{"formula": "rhombohedral Hf₂Cu₂Zn₁₅", "sg": "R-3m", "xc": "r²SCAN", "absorption of a small sphere in water (400 to 700 nm) [μm²/μm³]": 12, "absorption of a small sphere in water (700 to 1350 nm) [μm²/μm³]": 5.3}
{"formula": "orthorhombic TiVS₂", "sg": "Pmma", "xc": "r²SCAN", "absorption of a small sphere in water (400 to 700 nm) [μm²/μm³]": 18, "absorption of a small sphere in water (700 to 1350 nm) [μm²/μm³]": 6.9}
{"formula": "tetragonal La₂Pt₃ZnGe₄", "sg": "P-4m2", "xc": "r²SCAN", "absorption of a small sphere in water (400 to 700 nm) [μm²/μm³]": 17, "absorption of a small sphere in water (700 to 1350 nm) [μm²/μm³]": 7.6}
{"formula": "tetragonal PtCu₄Au₅", "sg": "P4/mmm", "xc": "r²SCAN", "absorption of a small sphere in water (400 to 700 nm) [μm²/μm³]": 26, "absorption of a small sphere in water (700 to 1350 nm) [μm²/μm³]": 3.1}